When NaErMgCl6 (#9) is calculated with r2SCAN+rVV10 (remark: 4f levels left out), the calculated lowest direct bandgap is 5.67 eV.
When LiCaCuF6 (#148) is calculated with r²SCAN, the calculated lowest direct bandgap is 2.12 eV.
When BiInSe3 (#166) is calculated with HSE06, the calculated lowest direct bandgap is 0.83 eV.
When AlWO4 (#12) is calculated with r²SCAN, the calculated lowest direct bandgap is 1.45 eV.